formula	symmetry	functional	result
Cs4HFBr2	No. 10	DFT (LDA)	conventional cell volume (8 atoms) 273.7 Å³
Hf2SnSe4Te2	No. 156	rVV10	conventional cell volume (9 atoms) 255.2 Å³
Sb4Se2STe3	No. 8	DFT-PBEsol	volume of the conventional unit cell 560.4 Å³; number of formula units Z 2; volume per atom 28.02 Å³
ThBeSn	P63/mmc	DFT-r2SCAN	conventional cell volume (Z = 2) 135.4 Å³